r²SCAN gives Pt₃Sc₂Sr (space group P4/mmm, no. 123) an electrons per atom (filled shells, Sc 3d) of 1.8, a band centre from the Fermi level (filled shells, Sc 3d) of -3.05 eV, an electrons per atom (filled shells, Pt 5d) of 9.1 and a band centre from the Fermi level (filled shells, Pt 5d) of -3.42 eV.
r²SCAN gives In₂ZnCu₂S₅ (space group Cm, no. 8) a shear modulus of 28 GPa and a Young's modulus of 76 GPa.
r²SCAN+rVV10 gives Y₆CSe₂ (space group P2₁/c, no. 14) an energy above hull of 115 meV/atom, a cohesive energy of 5.36 eV/atom and a density of 5.23 g/cm³.
Measurements on Zn2GeO4 (willemite, R-3) at ambient pressure find a band gap of 4.6 eV. EV93 predicts that Zn₂GeO₄ (space group I4̄2d, no. 122) (external pressure of 2.5 GPa) has a theoretical smallest direct gap of 2.580 eV.
r²SCAN+rVV10 gives I4/mmm Mn₂Au(001) on top of I4̄2d silver gallium telluride (101) (remark: this method failed a lab check: work of separation) a work of separation of 1.82 J/m².
r²SCAN predicts that Cu₂Pt₅Ge (space group Pbam, no. 55) has a colour CIELAB (L*) of 82, a colour CIELAB (a*) of 0.00, a colour CIELAB (b*) of 6 and a colour CIELAB (C*) of 6.
r²SCAN+D3(BJ) predicts that a sheet of Pt₄HfS₄Se₆ (space group Cm, no. 8) (2-layer slab) has a cleavage energy of 0.40 J/m2.
r²SCAN+rVV10 predicts that SbSI (space group Pnma, no. 62) has a gap slope with pressure of -88.7 meV/GPa, a theoretical gap slope with log volume of 1.54 eV, a theoretical least direct gap slope with log volume of 1.57 eV and a hydrostatic bulk modulus of 17.3 GPa.
r²SCAN gives TiIrZn2 (space group Pmmn) a field gradient Vzz (Ti) of 4.17 ×10²¹ V/m², a field gradient's asymmetry (Ti) of 0.10, a quadrupole coupling size (Ti) of 24.9 MHz, a highest NQR line (Ti) of 5.33 MHz, a field gradient Vzz (Zn) of -3.10 ×10²¹ V/m² and a field gradient's asymmetry (Zn) of 0.50.
r²SCAN+rVV10 predicts that RbCsSe₅ (space group Cm, no. 8) has an electron mass (at 8° from the normal to the bc plane) of 0.28 m_e, an electron mass (at 8° from c) of 0.93 m_e and an electron mass (along b) of 3.6 m_e.
r²SCAN+rVV10 with HSE06 band edges gives fluorine at a substitutional site in t-Se (defect formation energy minimized over growth conditions) a formation energy with Fermi level in mid gap of 1.10 eV.
r²SCAN+rVV10 predicts that non-crystalline Ba₀.₄Hf₀.₃Zr₀.₃O₁.₆ (remark: a learned potential made the glass) has a mean Born charge (Ba) of 2.75 e, a mean Born charge (Hf) of 4.54 e, a mean Born charge (O) of -2.40 e and a mean Born charge (Zr) of 4.62 e.
r²SCAN+rVV10 predicts that the (111) face of RhThSb (space group F4̄3m, no. 216) (outermost layer Sb, subsurface Rh and, on the other side, outermost layer Th, subsurface Rh) has a mean surface energy of 1.86 J/m² and a mean tensile surface stress averaged over directions of 1.5 N/m.
r²SCAN gives MgNb3O8 (space group Cm) a field gradient Vzz (Mg) of -0.34 ×10²¹ V/m², a field gradient's asymmetry (Mg) of 0.39, a quadrupole coupling size (Mg) of 1.66 MHz and a highest NQR line (Mg) of 0.483 MHz.
r²SCAN+U gives Sr3Mn2O6 (space group R-3c) a net magnetic moment of 0.18 μB/atom.
r²SCAN predicts that CaSb2H2F14 (space group P21/c) has an electron density of states mass of 0.94 m_e, an effective density of conduction states at 300 K of 2.3e+19 per cm³, a distance to the next conduction band of 0.44 eV, a hole density of states mass of 21 m_e, an effective density of valence states at 300 K of 2.4e+21 per cm³ and a distance to the next valence band of 0.00 eV.
PBEsol predicts that the (001) face of GaBiO₃ (space group Pcca, no. 54) (14.9 Å slab) has a surface ionization energy of 4.90 eV.
r²SCAN gives CdTl₂Rb₂F₆ (space group C2/m, no. 12) an electrons per atom (filled shells, Rb 4p) of 6.0, a band centre from the valence band top (filled shells, Rb 4p) of -8.59 eV, an electrons per atom (filled shells, Tl 6s) of 1.8, a band centre from the valence band top (filled shells, Tl 6s) of -2.47 eV, an electrons per atom (filled shells, Tl 6p) of 0.5 and a band centre from the valence band top (filled shells, Tl 6p) of -2.49 eV.
r²SCAN+rVV10 gives NH₄AgWS₄ (space group I4̄, no. 82) a hole mass (in the ab plane) of 7.4 m_e and a hole mass (along c) of 0.83 m_e.
r²SCAN+rVV10 predicts that non-crystalline Al₀.₈Si₀.₁₄Zr₀.₀₆Ox (remark: a learned potential made the glass; this method failed its lab check; its conductivities tend to be low) has a Allen-Feldman thermal conductivity at 300 K of 1.33 W/(m K) and a thermal diffusivity at 300 K of 0.556 mm²/s.
MS2 gives Al4Ga2AsP5 (space group P1) a theoretical band gap of 2.08 eV.
r²SCAN with HSE06 band edges predicts that a nitrogen atom occupying an oxygen lattice site in BaMg₃C₄O₁₂ (space group R32, no. 155) (9e site (0.59, 0, 0.5)) has a zero phonon line (electron capture at charge 0) of 4.22 eV, a relaxation energy (electron capture at charge 0) of 1.45 eV, a mean phonon energy (electron capture at charge 0) of 95 meV, a classical barrier to nonradiative capture (electron capture at charge 0) of 1.32 eV, an emission peak if radiative (electron capture at charge 0) of 2.77 eV and an emission width at 300 K (electron capture at charge 0) of 0.90 eV.
r²SCAN + SOC gives Cs2Te3 (space group Cmc21) (remark: The undoped crystal's own electrons and holes change the coefficient by 10 μV/K or more up to 10¹⁸ per cm³ at 600 K and up to 10¹⁹ at 900 K, and the second set's often at heavier doping and lower temperature too. Those values, of which some even have their sign reversed, hang on the gap, and on giving electrons and holes the same relaxation time. r2SCAN usually makes a gap too narrow. HSE06 gives these bands a gap of 1.08 eV) a undoped Seebeck coefficient with scattering by density of states (600 K) of -629 μV/K and a undoped Seebeck coefficient with scattering by density of states (900 K) of -429 μV/K.
r²SCAN+rVV10 gives SiO (space group P4/nmm, no. 129) a net magnetic moment of 0.00 μB/atom.
r²SCAN gives AlZn₃Sr₂Ge₄ (space group P4̄m2, no. 115) a wavelength (dip in reflectance) of 700 nm and a reflectance (dip in reflectance) of 47 %.
r²SCAN+rVV10 gives TiS (space group P63/mmc) a bulk modulus of 150 GPa.
r²SCAN gives PtGe₂ (space group Cmce, no. 64) a shear modulus of 27.3 GPa, a Young's modulus of 76.7 GPa, a Poisson ratio of 0.41, a density of 10.8 g/cm³, a hydrostatic bulk modulus of 135 GPa and a universal anisotropy index of 8.0.
r²SCAN predicts that Rh₂BaP₂ (space group I4/mmm, no. 139) has a volume of 19.8 Å³/atom.
r²SCAN+rVV10 gives MgBa₂Cl₆ (space group P2₁/c, no. 14) a field gradient Vzz (Ba) of 3.53 ×10²¹ V/m², a field gradient's asymmetry (Ba) of 0.93, a quadrupole coupling size (Ba) of 20.2 MHz, a highest NQR line (Ba) of 11.4 MHz, a field gradient Vzz (Mg) of 0.70 ×10²¹ V/m² and a field gradient's asymmetry (Mg) of 0.77.
PBEsol predicts that Zn₃Cu (space group I4/mmm, no. 139) has a phonon-limited resistivity at 300 K of 4.1 μΩ cm.
r²SCAN predicts that Rh₂MnNa₂S₆ (space group C2/m, no. 12) has a hole mass (at 13° from a) of 0.66 m_e, a hole mass (along b) of 1.9 m_e and a hole mass (at 13° from the normal to the ab plane) of 2.9 m_e.
r²SCAN shifted to the HSE06 gap predicts that Nb₂CdRa₃O₉ (space group P3̄m1, no. 164) has a refractive index at long wavelengths of 2.12, an electronic permittivity of 4.49, a refractive index at 589 nm of 2.17, a birefringence at long wavelengths of 0.022, a birefringence at 589 nm of 0.024 and a Abbe number of 29.